Formula & Symmetry & System & Theory & Remark & Density of states within about 0.4 eV of the Fermi level [states/eV per atom] \\
\hline
FeNiO2 & C2/m & +2% biaxial strain in the (100) plane & DFT-PBEsol & doubtful & 0.804 \\
Si$_2$CGe & P3m1 & - & PBE+D3(BJ) & - & 0.189 \\
NbSi$_2$ & P3$_2$12 & neutral V$_\text{Nb}$ defect, 27-atom supercell & DFT-PBE & - & 0.323 \\
cubic TaC & - & - & DFT-PBE & doubtful & 0.318 \\